First-principles data

Crystal	Symmetry	Theory	Remark	ΔHf [eV/atom]
Ta7In	Fm-3m	WC	doubtful: it includes the strain energy of another functional's geometry	0.19
MgPt₂	Fd3̄m	DFT-HSE06	doubtful: it includes the strain energy of another functional's geometry	-0.64
Ti₅Ge₂C₃	R3̄m	DFT-r2SCAN	-	-0.93
Rb2MgPa2Te6	C2/m	r²SCAN+rVV10	-	-1.14